Calculated properties

glassy Hf0.47Al0.33Si0.2O1.84
functional: r2SCAN meta-GGA
remark: a learned potential made the glass
static dielectric constant: 11.925